{"formula": "LuCuAl", "sg": "P6_3mc", "case": "on the lattice of LuCuSn", "xc": "DFT (r2SCAN)", "mean NN distance [Å]": 2.757, "mean distance d_avg of the 10 nearest atoms from the Al site [Å]": 3.004}
{"formula": "(001) ZrNiSi surface", "sg": "P4/nmm", "case": "19.0 Å film", "xc": "DFT (r2SCAN)", "mean NN distance [Å]": 2.490, "slab thickness between the outermost nuclei [Å]": 16.61, "minimum interatomic distance [Å]": 2.367}
{"formula": "(110) La3Ni4Si2 surface", "sg": "C2/m", "case": "14.9 Å film", "xc": "DFT (r2SCAN)", "mean NN distance [Å]": 2.462, "slab thickness between the outermost nuclei [Å]": 13.93, "minimum interatomic distance [Å]": 2.222}
{"formula": "SrIn2O4", "sg": "Ama2", "case": "+1.5% biaxial strain in the (001) plane, other dimensions held", "xc": "DFT (r2SCAN)", "mean NN distance [Å]": 2.106, "minimum first-shell distance around In [Å]": 2.037, "distance from In to its farthest first-shell neighbor [Å]": 2.078}
{"formula": "Mg2Au4AgAl", "sg": "R-3m", "case": "(11-20) surface, 9.1 Å film", "xc": "DFT (r2SCAN)", "mean NN distance [Å]": 2.682, "slab thickness between the outermost nuclei [Å]": 7.135, "minimum interatomic distance [Å]": 2.566}
{"formula": "(101) SrNi2Ge2 surface", "sg": "I4/mmm", "case": "15.3 Å film", "xc": "DFT (r2SCAN)", "mean NN distance [Å]": 2.454, "slab thickness between the outermost nuclei [Å]": 14.34, "minimum interatomic distance [Å]": 2.255}
{"formula": "ScHfGe4", "sg": "Amm2", "case": "(010) surface, 11.4 Å film", "xc": "DFT (r2SCAN)", "mean NN distance [Å]": 2.627, "slab thickness between the outermost nuclei [Å]": 9.883, "minimum interatomic distance [Å]": 2.436}
{"formula": "(001) Ti2NbCN2 surface", "sg": "I4/mmm", "case": "12.8 Å film", "xc": "DFT (r2SCAN)", "mean NN distance [Å]": 2.106, "slab thickness between the outermost nuclei [Å]": 10.93, "minimum interatomic distance [Å]": 2.036}
{"formula": "(11-20) ZrIrAs surface", "sg": "P-6m2", "case": "4.3 Å film", "xc": "DFT (r2SCAN)", "mean NN distance [Å]": 2.594, "slab thickness between the outermost nuclei [Å]": 2.638, "minimum interatomic distance [Å]": 2.522}
{"formula": "Na2CdGeSe3Te", "sg": "Cm", "case": "on the lattice of Ag2CdGeSe3Te", "xc": "DFT (r2SCAN)", "mean NN distance [Å]": 2.489, "mean distance d_avg of the 4 nearest atoms from the Na site [Å]": 2.738}
{"formula": "IrTeBr", "sg": "P3m1", "case": "on the lattice of IrTeCl", "xc": "r2SCAN+D3(BJ)", "mean NN distance [Å]": 2.591, "mean distance d_avg of the 3 nearest atoms from the Br site [Å]": 2.661}
{"formula": "cubic Mn2FeGa", "case": "-3% biaxial strain in the (001) plane, other dimensions held", "xc": "DFT (r2SCAN)", "mean NN distance [Å]": 2.480, "minimum first-shell distance around Mn [Å]": 2.480, "distance from Mn to its farthest first-shell neighbor [Å]": 2.480}
{"formula": "CaAl2As2", "sg": "P6_3/mmc", "case": "on the lattice of CaTl2As2", "xc": "DFT (r2SCAN)", "mean NN distance [Å]": 2.796, "mean distance d_avg of the 4 nearest atoms from the Al site [Å]": 2.693}
{"formula": "BaIn3Bi", "case": "(100) slab, about 7 Å thick, with Ga for the outermost In", "xc": "DFT-PBEsol", "mean NN distance [Å]": 2.926, "thickness between the outermost atoms [Å]": 5.257, "substituent–host nearest-neighbor distance in the film [Å]": 2.855}
{"formula": "SnTiO3", "sg": "P21/m", "case": "(010) surface, 3.7 Å film", "xc": "hybrid DFT (HSE06)", "mean NN distance [Å]": 1.854, "slab thickness between the outermost nuclei [Å]": 2.344, "minimum interatomic distance [Å]": 1.770}
{"formula": "A15 V3Ge", "sg": "Pm-3n", "case": "+1.5% uniaxial strain along [110], other dimensions held", "xc": "DFT (r2SCAN)", "mean NN distance [Å]": 2.441, "minimum first-shell distance around Ge [Å]": 2.656, "distance from Ge to its farthest first-shell neighbor [Å]": 2.666}
{"formula": "CaFAt", "sg": "P4/nmm", "case": "sheet, 1 layer", "xc": "HSE06+D3", "mean NN distance [Å]": 2.709, "thickness between the outermost atoms [Å]": 6.069, "lattice parameter a [Å]": 4.046}
{"formula": "SrMg2AsBi", "sg": "P3m1", "case": "on the lattice of CaMg2AsBi", "xc": "DFT (r2SCAN)", "mean NN distance [Å]": 2.799, "mean distance d_avg of the 12 nearest atoms from the Sr site [Å]": 3.526}
{"formula": "Zn5HgSe3Te3", "sg": "P3m1", "case": "on the lattice of Cd5HgSe3Te3", "xc": "DFT-PBEsol", "mean NN distance [Å]": 2.658, "mean distance d_avg of the 4 nearest atoms from the Zn site [Å]": 2.713}
{"formula": "Sr2RhGa6", "case": "(10-10) film, about 10 Å thick (on the ordered crystal's own axes), with Al for the outermost Ga", "xc": "DFT-PBEsol", "mean NN distance [Å]": 2.679, "thickness between the outermost atoms [Å]": 9.128, "substituent–host nearest-neighbor distance in the film [Å]": 2.462}
{"formula": "monoclinic Cu2SiS3", "case": "+3.6% shear strain between [010] and [100]", "xc": "hybrid DFT (HSE06)", "mean NN distance [Å]": 2.178, "minimum first-shell distance around S [Å]": 2.087, "distance from S to its farthest first-shell neighbor [Å]": 2.401}
{"formula": "Hg3PI3", "sg": "Pm", "case": "on the lattice of Hg3AsI3", "xc": "DFT (r2SCAN)", "mean NN distance [Å]": 2.663, "mean distance d_avg of the 4 nearest atoms from the P site [Å]": 2.487}
{"formula": "(111) VCr surface", "sg": "Fd-3m", "case": "10.0 Å film", "xc": "DFT (r2SCAN)", "mean NN distance [Å]": 2.367, "slab thickness between the outermost nuclei [Å]": 8.552, "minimum interatomic distance [Å]": 2.181}
{"formula": "NaLiSc2Te4", "sg": "I-4", "case": "on the lattice of NaLiGa2Te4", "xc": "hybrid DFT (HSE06)", "mean NN distance [Å]": 2.736, "mean distance d_avg of the 4 nearest atoms from the Sc site [Å]": 2.740}
{"formula": "Pd2PtC2", "sg": "C2", "case": "on the lattice of Pd2PtB2", "xc": "DFT (r2SCAN)", "mean NN distance [Å]": 2.005, "mean distance d_avg of the 7 nearest atoms from the C site [Å]": 2.342}
{"formula": "YMo2B6", "sg": "P6/mmm", "case": "on the lattice of YNb2B6", "xc": "DFT (r2SCAN)", "mean NN distance [Å]": 1.997, "mean distance d_avg of the 12 nearest atoms from the Mo site [Å]": 2.506}
{"formula": "ZrGeO4", "sg": "Cmmm", "case": "-2.25% biaxial strain in the (010) plane, other dimensions held", "xc": "DFT (r2SCAN)", "mean NN distance [Å]": 1.898, "minimum first-shell distance around O [Å]": 1.829, "distance from O to its farthest first-shell neighbor [Å]": 2.113}
{"formula": "CrHfWN3", "sg": "P3m1", "case": "on the lattice of CrTiWN3", "xc": "DFT (r2SCAN)", "mean NN distance [Å]": 2.076, "mean distance d_avg of the 6 nearest atoms from the Hf site [Å]": 2.237}
{"formula": "TaNbGe", "sg": "Fmmm", "case": "on the lattice of TaNbSi", "xc": "DFT (r2SCAN)", "mean NN distance [Å]": 2.608, "mean distance d_avg of the 10 nearest atoms from the Ge site [Å]": 2.623}
{"formula": "NbMoCu3Al3", "sg": "Pmm2", "case": "+2.4% uniaxial strain along [001], other dimensions held", "xc": "DFT (r2SCAN)", "mean NN distance [Å]": 2.631, "minimum first-shell distance around Al [Å]": 2.538, "distance from Al to its farthest first-shell neighbor [Å]": 3.094}
{"formula": "(010) PtCu2Al surface", "sg": "C2/m", "case": "6.9 Å film", "xc": "DFT (r2SCAN)", "mean NN distance [Å]": 2.496, "slab thickness between the outermost nuclei [Å]": 5.601, "minimum interatomic distance [Å]": 2.452}
{"formula": "(010) Sc2HfPd3Ge3 surface", "sg": "Amm2", "case": "11.6 Å film", "xc": "DFT (r2SCAN)", "mean NN distance [Å]": 2.628, "slab thickness between the outermost nuclei [Å]": 10.37, "minimum interatomic distance [Å]": 2.528}